r2SCAN predicts that Ca2 Ge1 Pt4 Zn3 (space group P-4m2) has a CIELAB lightness L* of 82, a CIELAB a* (+ red, − green) of -1, a CIELAB yellow-blue coordinate b* of 5 and a metric chroma C*_ab of 5. r2SCAN predicts that Cu2 S3 Si1 Te1 Zn1 (space group Cm) (remark: signs depend on the cell's orientation) has a piezoelectric constant e31 of 0.02 C/m2, a piezoelectric constant e32 of -0.02 C/m2, a piezoelectric constant e33 of 0.08 C/m2 and a piezoelectric constant e35 of -0.02 C/m2. BEEF-vdW predicts that In2AlGaTe4 (space group P1) has an electron band mass of 0.26 m_0. r2SCAN+SOC predicts that conduction-band electrons in Ge1 La1 O5 Sc1 (space group C2/c) has a (S²σ/τ)_max at T = 300 K of 3.0 ×10¹⁰ W/(m K² s), a (S²σ/τ)_max at T = 600 K of 7.5 ×10¹⁰ W/(m K² s) and a (S²σ/τ)_max at T = 900 K of 12 ×10¹⁰ W/(m K² s).